Simulation summary

Q: What does r²SCAN give for NbMo2Al (space group Fm-3m)?
A: The magnetic moment is 0.00 μB/formula unit.